First-principles data

r²SCAN+rVV10 predicts that RbCdScS3 in P21/m has a band centre from the valence band top (filled shells, S 3p) of -1.75 eV.
r²SCAN+rVV10 and r²SCAN gives tin(IV) sulfide (SnS2) in R-3m, No. 166 a strongest infrared line of 208 cm-1, a strongest infrared line's intensity of 1091 km/mol, a total infrared intensity of 1191 km/mol and a highest polar longitudinal frequency of 361 cm-1.
r2SCAN meta-GGA predicts that a crystalline NbTaC2/a-HfSiO4 gate stack (remark: a learned potential made the glass; this method failed its lab check) has an effective work function of 4.451 eV.
r²SCAN+U predicts that VUO5 in Pbcm, No. 57 (T = 300 K) has a frequency below which heat is carried (50%) of 74 cm-1 and a frequency below which heat is carried (90%) of 210 cm-1.
r2SCAN meta-GGA predicts that SnRu5Sc4 in P4/mmm, No. 123 has a resistivity times mean free path along worst axis of 18.8 ×10⁻¹⁶ Ω m².
PBEsol+D3(BJ) gives the (11-20) GaIn3PAs3 surface in P3m1, No. 156 (4.2 Å thick film) a surface electron affinity of 3.52 eV.
MACE-MPA-0 (machine-learned potential) predicts that the (0001) Co2Fe2Mn3 surface in R-3m, No. 166 (13.9 Å thick film) has a surface energy of 1.65 J/m².
r2SCAN meta-GGA gives AlGa2Au4Ba in R-3m, No. 166 a volume of 21.2 Å³ per atom.
Stillinger-Weber (force field) predicts that Hg5Zn3Se4Te4 in P3m1, No. 156 (Cm ordering, 50% unlike pairs) has a lowest optical phonon at the zone centre (negative if imaginary) of 47.32 cm⁻¹.
G0W0 with spin-orbit coupling gives Bi2Cs2O5 in P1, No. 1 a calculated band gap of 3.80 eV.
r²SCAN+rVV10 gives C10H8CdN6S2 in Cmce, No. 64 an exfoliation energy of 20.6 meV/Å², an exfoliation energy of 33 meV/atom, a layer ionisation energy of 5.08 eV and a layer electron affinity of 2.86 eV.
r2SCAN meta-GGA predicts that BaRhPF in P4/nmm has a reflectance (450 nm) of 27 %, a reflectance (550 nm) of 37 %, a reflectance (633 nm) of 28 % and a reflectance (650 nm) of 26 %.